Rb2ThF6 (space group P-62m), Pr on Th's site by r²SCAN with HSE06 band edges (remark: further charges may be stable) -> number of unpaired electrons outside 4f shells in charge state 0 1, number of unpaired electrons outside 4f shells in charge state -1 0.00